DFT-r2SCAN gives Y5AgIn4 intermetallic (P4/mmm, no. 123) a saturation magnetic polarisation J_s of 0.008 T and a spin polarisation P(E_F) of 7 %.

DFT-HSE06 predicts that AgBiSTe (R3m, no. 160) has a theoretical band-gap energy of 1.1 eV.